Simulation summary

## Cu1 Pd1 Y1 in Pmma
DFT (r2SCAN) results
volume of the conventional unit cell (6 atoms): 115.6 Å³

## Li1 Pd3 Sr3 in Cmcm
hybrid DFT (HSE06) results
volume of the conventional unit cell (Z = 4): 723.1 Å³